First-principles data

Compound & Symmetry & Functional & Static birefringence Δn (IPA) & n(0) (IPA) \\
\hline
Fe$_{5}$O$_{6}$ (iron oxide) & P$\bar{1}$ & r²SCAN+U with independent particles and r²SCAN+U's gap, at long wavelengths & 0.095 & 2.41 \\